CuK3O3 (space group P-1, #2) was studied in r2SCAN meta-GGA, where its hole mass (at 5° from [1−10]) equals 4.3 m_e, its hole mass (at 17° from [11−1]) equals 16 m_e and its hole mass (at 7° from [111]) equals 18 m_e.
Sn3AgSr (space group I4mm, #107) was studied in WC, where its calculated band gap equals 0.00 eV.
TiV12Al3 (space group Pmmm) was studied in r2SCAN meta-GGA, where its density equals 5.50 g/cm³.
Within r2SCAN meta-GGA, In3Ir2TiZr2 (space group Amm2, #38) is found to have a colour CIELAB (L*) of 80, a colour CIELAB (a*) of 2, a colour CIELAB (b*) of 4 and a colour CIELAB (C*) of 4.
SrNa2Cl4 (space group Cmcm, #63) was studied in r²SCAN+rVV10, where its electron effective mass equals 0.73 m_e.
ZrSc2MgO (space group P4/mmm, #123) was studied in HSE06 hybrid DFT, where its density of states within about 0.2 eV of the Fermi level equals 0.487 states/eV per atom.
ZnCoTi4 (space group P4/mmm, #123) was studied in r2SCAN meta-GGA, where its permittivity at 633 nm (ε1) equals 1.5 and its permittivity at 633 nm (ε2) equals 30.
In9Ni4Sm11 (space group Cmmm, #65) was studied in r²SCAN+rVV10, where its volume equals 24.4 Å³/atom.